DFT results

Formula; Space group; Method; Unit cell volume [Å³]; Number of atoms in the cell
orthorhombic PbGeSn2Se3Te; Amm2, no. 38; rVV10; 466.8; 16